Calculated properties

orthorhombic La3Rh2CdGa2 in Amm2, with the lattice vectors of La3Rh2InGa2 by PBEsol+DMFT => Sommerfeld constant 13.888 mJ/(mol K²)
Eu3SbO6 in R-3 by r²SCAN => E_above_hull 2 meV/atom, cohesion energy 5.40 eV atom⁻¹, N(EF) 1.20 per eV per atom, γ_band 28.3 mJ/(mol K²), density 7.14 g/cm3, DFT+SOC formation energy -2.792 eV atom⁻¹